Calculated properties

Compound & Space group & Theory & Result \\
\hline
Cd$_3$MgO$_4$ & P$\bar{4}$m2, no. 115 & DFT (PBEsol) & wavenumber of the lowest-lying optical phonon at the Brillouin zone centre (negative if imaginary) 60.20 cm-1; direction-averaged lattice contribution to the thermal conductivity at 300 K 12.12 W m-1 K-1; κ$_L$ perpendicular to c at 300 K 14.15 W m-1 K-1; lattice thermal conductivity in the c direction at 300 K 8.050 W m-1 K-1; average κ$_L$ at 300 K (isotopically pure) 12.55 W m-1 K-1 \\
BiCd$_2$O$_6$Y & R3, no. 146 & PET-OMat-S (machine-learned potential) & wavenumber of the lowest-lying optical phonon at the Brillouin zone centre (negative if imaginary) 86.74 cm-1 \\
Ca$_6$Fe$_2$O & Fm$\bar{3}$m, no. 225 & PET-OMat-S (machine-learned potential) & wavenumber of the lowest-lying optical phonon at the Brillouin zone centre (negative if imaginary) -33.53 cm-1 \\
ISSc & R$\bar{3}$m, no. 166 & r2SCAN+D3(BJ) & wavenumber of the lowest-lying optical phonon at the Brillouin zone centre (negative if imaginary) 53.17 cm-1 \\